r²SCAN+U predicts that orthorhombic AgNiF<sub>3</sub> (#63) has a bulk over shear modulus of 3.73, a longitudinal sound speed of 4.48 km/s, a transverse sound speed of 1.99 km/s, a mean sound speed of 2.25 km/s, a Debye temperature of 292 K and a minimum lattice thermal conductivity of 0.89 W/(m K).
HSE06 predicts that monoclinic Ba<sub>2</sub>Ta<sub>2</sub>S<sub>7</sub> (#12) has a theoretical band gap of 2.76 eV.
r²SCAN predicts that Th4ZnGa3 (Imm2) has a density of 9.74 g/cm³, an energy above competing phases of 16 meV/atom, a cohesive energy of 4.71 eV/atom and a states at Fermi level of 0.50 per eV per atom.
r²SCAN with HSE06 band edges gives a N vacancy in monoclinic GaAl<sub>7</sub>N<sub>8</sub> (#8) (site 4b at 0.15 0.25 0.17) a transition level above valence band (0/-1) of 4.59 eV, a transition level below conduction band (0/-1) of 0.64 eV, a transition level above valence band (-1/-2) of 5.15 eV and a transition level below conduction band (-1/-2) of 0.08 eV.
r²SCAN shifted to the HSE06 gap predicts that monoclinic La<sub>2</sub>UPuN<sub>6</sub> (#14) has a theoretical onset above band gap of 0.11 eV, an onset of direct absorption at 10 per μm of 2.55 eV, a direct absorption at 589 nm of 3.0 per μm and an efficiency of an ideal solar cell 0.5 μm thick by direct absorption of 21.0 %.
PET-MAD-S 1.6 (machine-learned potential) predicts that rhombohedral Cs<sub>2</sub>Rb<sub>2</sub>HgSb<sub>2</sub> (#166) (-1% biaxial strain in the (0001) plane) has an energy relative to the unstrained cell of 0.451 meV/atom and a mean in-plane stress, positive in tension of -0.128 GPa.
r²SCAN gives monoclinic Sr<sub>3</sub>AuIn (#12) an energy above hull of 73 meV/atom, a cohesive energy of 2.77 eV/atom, a density of 5.19 g/cm³ and a formation energy with spin-orbit coupling of -0.531 eV/atom.
r²SCAN with HSE06 band edges predicts that a Cr atom occupying a Hf lattice site in rhombohedral CaBi<sub>2</sub>HfO<sub>6</sub> (#146) (remark: further charges may be stable) has a unpaired electrons (charge +2) of 0.00, a unpaired electrons (charge +1) of 1, a unpaired electrons (charge 0) of 2 and a unpaired electrons (charge -1) of 3.